Task: estimate the PBEsol result for SnCdAg2STe3 (Cm) (uniaxially strained by -3% along [010], zero transverse strain) (remark: without LO-TO splitting).
Answer: highest Γ-point phonon frequency 298 cm^-1

Task: estimate the PBEsol result for Sc2SiO5 (Cmc21) (remark: without LO-TO splitting).
Answer: highest Γ-point phonon frequency 999 cm^-1

Q: What does HSE06 give for InIr4Ca2Si3 (P-4m2) (remark: without LO-TO splitting)?
A: The highest Γ-point phonon frequency is 466 cm^-1.

Task: estimate the r2SCAN result for AcYO2Se (P4mm) (remark: without LO-TO splitting).
Answer: highest Γ-point phonon frequency 454 cm^-1